Simulation summary

Within rigid-ion Morse (force field), Sr2ZrTiO6 in Amm2 (remark: doubtful) is found to have a volume of the unit cell of 266.3 Å³ and a number of atoms in the cell of 20.
open-framework Si (Si24) in Cmcm was studied in r2SCAN, where its volume of the unit cell (24 atoms) equals 496.8 Å³.